{"formula": "PtTe", "sg": "#166", "xc": "r2SCAN+rVV10", "density of states within about 0.2 eV of the Fermi level [states/eV per atom]": 0.442, "mean Fermi velocity [10⁵ m/s]": 8.312}
{"formula": "Pd₃PtNb₂", "sg": "#25", "case": "ε_biax = +0.75% in the (100) plane", "xc": "DFT-r2SCAN", "density of states within about 0.2 eV of the Fermi level [states/eV per atom]": 0.594, "energy relative to the unstrained cell [meV/atom]": 2.066, "mean in-plane stress, positive in tension [GPa]": 2.830}
{"formula": "W₃MoN₄", "sg": "#38", "xc": "mBEEF", "density of states within about 0.2 eV of the Fermi level [states/eV per atom]": 0.491}
{"formula": "GaIn₄Ti₅", "sg": "#123", "case": "-3% uniaxial deformation along [110]", "xc": "DFT-r2SCAN", "density of states within about 0.2 eV of the Fermi level [states/eV per atom]": 0.710, "energy relative to the unstrained cell [meV/atom]": 6.315, "uniaxial stress, positive in tension [GPa]": -3.472}